Simulation summary

| Formula | Symmetry | System | Functional | Result |
|---|---|---|---|---|
| ZnVSF5 | P-1 | - | r2SCAN+U | principal EFG component V_zz at the Zn site 4.07 ×10²¹ V/m²; quadrupole asymmetry parameter for zinc 0.16; unsigned quadrupole coupling constant (QCC) of Zn 12.0 MHz; highest NQR transition frequency for Zn 3.58 MHz; principal EFG component V_zz at the S site 17.2 ×10²¹ V/m²; quadrupole asymmetry parameter for sulfur 0.80 |
| TlNb2PS10 | Pc | - | r2SCAN+rVV10 and r2SCAN | strongest infrared line wavenumber 616 cm⁻¹; infrared intensity I_IR of the strongest IR-active phonon 423 km/mol; summed IR intensity ΣI_IR 2072 km/mol; highest longitudinal-optic (LO) polar mode frequency 627 cm⁻¹ |
| Ga2AsP(100) [zincblende (110)] covered by AgLaOS(001) | - | - | r2SCAN+rVV10 | shortest interatomic distance across the interface 2.34 angstrom; interface dipole potential step ΔV -0.93 eV |
| tetragonal TiZn2Al | P4/mmm | - | DFT-r2SCAN | interband ε_2 at 3 eV 9.7; interband ε_2 at 5 eV 20 |
| monoclinic Li5Cu3Mn4O12 | C2/m | - | r2SCAN+U | ΔH_f -1.86 eV atom⁻¹ |
| PbTi3O7(001) covered by silver thiophosphate (010) | - | - | r2SCAN+rVV10 with HSE06 band edges | valence band step from the substrate to the film 0.78 eV; conduction band step from the substrate to the film -0.21 eV |
| monoclinic Eu2GeS4 | P21 | - | DFT-r2SCAN | conduction-band effective mass along b 0.64 mₑ; electron effective mass along an axis tilted 11 degrees from [10−1] 0.67 mₑ; effective mass of conduction electrons along a direction inclined 21° to the reciprocal lattice vector a* 1.7 mₑ |
| monoclinic Sc5S7 | C2/m | (001) surface, S-terminated, with Sc beneath | DFT-r2SCAN | vacuum work function 3.74 eV |